{"formula": "CsRbOsO2F4", "sg": "Cm", "xc": "B1WC", "calculated direct band gap [eV]": 2.926}
{"formula": "C19H16BrNO", "sg": "P21", "xc": "r²SCAN+rVV10", "density of states effective mass for electrons [m₀]": 6.9, "effective conduction band density of states (300 K) [per cm³]": 4.5e+20, "E_CB2 − E_CB1 [eV]": 0.00, "effective mass of holes [m₀]": 11, "valence band DOS mass [m₀]": 8.3, "Nv at 300 K [per cm³]": 6e+20}
{"formula": "rubidium strontium mercury fluoride (Rb3SrHg2F9)", "sg": "P-3m1", "xc": "DFT-r2SCAN", "energy above the ground-state hull [meV per atom]": 36, "cohesive energy per atom [eV/atom]": 3.51, "crystal density [g/cm³]": 5.18, "DFT+SOC formation energy [eV/atom]": -2.641}
{"formula": "KMnCl3", "sg": "Pm-3m", "case": "at 2 GPa", "xc": "HSE06+BSE", "EB of the lowest-lying direct exciton [eV]": 1.133, "lowest bright exciton energy [eV]": 4.546, "refractive index at 589 nm including excitonic effects": 1.812}
{"formula": "C11H7AuIN", "sg": "P-1", "xc": "rVV10", "remark": "without LO-TO splitting", "ω_max(Γ) [cm^-1]": 3110}
{"formula": "Ga2GeSe", "sg": "I-42d", "case": "temp. 300 K", "xc": "DFT-r2SCAN", "lattice thermal conductivity [W/(m·K)]": 9.8, "lattice thermal conductivity without isotope scattering [W/(m·K)]": 10, "lattice thermal conductivity at a grain size of 100 nm [W/(m·K)]": 5.1, "lattice component of thermal diffusivity [mm²/s]": 6.0, "heat capacity at constant volume (Cv) [MJ/(m³ K)]": 1.64, "specific-heat-weighted anharmonic phonon linewidth in percent of frequency": 1.2}
{"formula": "ilmenite ZnSnO3", "xc": "HISS", "remark": "without LO-TO splitting", "ω_max(Γ) [cm^-1]": 681}
{"formula": "Cu2HgSnTe3.6S0.4", "sg": "I-42m", "case": "random substitutional alloy", "xc": "r²SCAN+rVV10", "average Cu–Te nearest-neighbor distance [Å]": 2.57, "average Cu–S nearest-neighbor distance [Å]": 2.28, "average Hg–Te nearest-neighbor distance [Å]": 2.82, "average Hg–S nearest-neighbor distance [Å]": 2.65, "average Sn–Te nearest-neighbor distance [Å]": 2.79, "average Sn–S nearest-neighbor distance [Å]": 2.51}
{"formula": "Cu2MgSiS4", "sg": "Pmn21", "case": "electrons as charge carriers", "xc": "r²SCAN with spin–orbit coupling", "thermoelectric power (TEP) at 600 K with doping of 1e+18 per cubic centimetre [μV K⁻¹]": -538, "thermoelectric power (TEP) at 600 K with doping of 1e+19 per cubic centimetre [μV K⁻¹]": -351, "thermoelectric power (TEP) at 600 K with doping of 1e+20 per cubic centimetre [μV K⁻¹]": -216, "thermoelectric power (TEP) at 600 K with doping of 1e+21 per cubic centimetre [μV K⁻¹]": -102}
{"formula": "cubic cadmium sulfide (100) with a monoclinic gallium oxide (100) overlayer", "xc": "r²SCAN+rVV10 with HSE06 band edges", "valence band offset ΔEv (positive if lower in CdS) [eV]": -1.91, "conduction band offset ΔEc (positive if lower in CdS) [eV]": 0.15}
{"formula": "hafnium manganese germanide (Hf2Mn3Ge)", "sg": "R-3m", "xc": "DFT-r2SCAN", "ε″ (interband, 0.5 eV)": 53, "ε″ (interband, 0.75 eV)": 44, "ε″ (interband, 1 eV)": 38, "ε″ (interband, 1.25 eV)": 32, "ε″ (interband, 1.5 eV)": 27, "ε″ (interband, 2 eV)": 21}
{"formula": "ZrO2–Lu2O3–Y2O3 glass (85.7 mol% ZrO2, 9.1 mol% Lu2O3, 5.1 mol% Y2O3)", "xc": "r²SCAN+rVV10", "remark": "a learned potential made the glass", "mass per unit volume [g/cm³]": 6.166, "elastic modulus (E) [GPa]": 144.954, "mean cation coordination number": 6.577, "average distance between bonded atoms [Å]": 2.174, "formation energy [eV/atom]": -3.702}
{"formula": "GaTi2V2Se8", "sg": "Imm2", "case": "(001) surface, ending in 2 Se over 2 Se and 2 Ti, from the bulk band edges", "xc": "DFT-HSE06", "E_vac − E_CBM [eV]": 4.88}
{"formula": "AgCuCdGeSe4", "sg": "I-4", "case": "Ag vacancy", "xc": "DFT-HSE06", "(0/-) thermodynamic transition level above the valence band edge [eV]": 0.05, "(0/-) thermodynamic transition level below the conduction band edge [eV]": 0.76}
{"formula": "scandium zirconium nitride (Sc2Zr3N4)", "sg": "C2/m", "case": "(40-1)-oriented surface", "xc": "DFT-r2SCAN", "γ_surf [J/m²]": 1.58}
{"formula": "potassium indium bismuth iodide (K2InBiI6)", "sg": "R3", "xc": "DFT-PBEsol", "formation energy [eV/atom]": -1.04}
{"formula": "PbBeF4", "sg": "Pnma", "xc": "r²SCAN shifted to the HSE06 gap with spin–orbit coupling", "photon energy at which the direct absorption coefficient reaches 1 μm⁻¹ [eV]": 6.34, "calculated blueshift of the absorption onset from the bandgap [eV]": 0.07, "photon energy at which the direct absorption coefficient reaches 10 μm⁻¹ [eV]": 6.54, "direct absorption coefficient at 589 nm [per μm]": 0.00, "photovoltaic efficiency limit of a 0.5 μm film from direct optical transitions [%]": 0.0}
{"formula": "rubidium sodium lanthanum bromide (RbNaLa2Br8)", "sg": "P2/m", "xc": "r²SCAN+rVV10", "formation energy [eV/atom]": -2.07}
{"formula": "Pd(AsF6)2", "sg": "P-1", "case": "temp. 300 K", "xc": "r²SCAN+rVV10", "median mean free path Λ of thermal energy carriers [nm]": 9.0, "median phonon group velocity (heat-carrying modes) [km/s]": 1.8, "median lifetime of heat-carrying phonons [ps]": 4.8}
{"formula": "Ca8RhSn2", "sg": "C2/m", "xc": "DFT-r2SCAN", "shortest Ca–Rh bond length [Å]": 2.91, "shortest Ca–Sn bond length [Å]": 3.22}
{"formula": "BiPtAlSe4", "sg": "P21/m", "xc": "r²SCAN+rVV10", "net magnetization [Bohr magnetons per atom]": 0.00}
{"formula": "KCu2Br2Cl", "sg": "Cmcm", "xc": "r²SCAN+rVV10 shifted to the HSE06 gap", "na(589 nm)": 1.88, "refractive index at 589 nm for light polarized along b": 1.89, "n (E ∥ c, λ = 589 nm)": 1.90}
{"formula": "calcium copper indium silicide (Ca3CuIn3Si2)", "sg": "P-62m", "case": "(10-10)-oriented surface, film thickness 6.2 Å", "xc": "DFT-HSE06", "near-Fermi-level density of states (DOS, window half-width ≈ 0.2 eV) [states/eV per atom]": 0.613}
{"formula": "Ti7WN8", "sg": "Fm-3m", "xc": "DFT-r2SCAN", "formation energy [eV/atom]": -1.71}
{"formula": "Lu3AgGa2 intermetallic", "sg": "P4/mmm", "xc": "DFT-HSE06", "calculated electronic band gap [eV]": 0.00}
{"formula": "PaPuSe4", "sg": "P4/mmm", "xc": "r²SCAN+rVV10", "calculated electronic band gap [eV]": 0.00}
{"formula": "Ba2Rh2In", "sg": "C2/c", "xc": "DFT-r2SCAN", "product of resistivity and electron mean free path along the least favourable axis [×10⁻¹⁶ Ω m²]": 46.6}
{"formula": "TlGe2VBr8", "sg": "P-3", "xc": "r²SCAN+U+rVV10", "ΔE to next VB (same spin) [eV]": 0.01}
{"formula": "LiMn11Ge11O33(CO3)", "sg": "P1", "xc": "DFT-HSE06", "calculated electronic band gap [eV]": 2.05}
{"formula": "CaPt4Bi intermetallic", "sg": "F-43m", "xc": "DFT-r2SCAN", "optical absorption per unit volume of a small spherical particle in water between 400 and 700 nm [μm²/μm³]": 14, "optical absorption per unit volume of a small spherical particle in water between 700 and 1350 nm [μm²/μm³]": 3.8}
{"formula": "barium zirconium titanium oxide (Ba4Zr3TiO12)", "sg": "P4/mmm", "case": "(001)-oriented surface, ZrO2-terminated, with BaO, ZrO2, BaO and ZrO2 beneath, from the bulk band edges", "xc": "DFT-HSE06", "E_vac − E_CBM [eV]": 2.90}
{"formula": "Ag3Cu2Al2", "sg": "R3m", "case": "Ni substituting for Cu (next to 6 Ag and 6 Cu), 1 in 8", "xc": "DFT-PBEsol", "near-Fermi-level density of states (DOS, window half-width ≈ 0.4 eV) [states/eV per atom]": 0.333}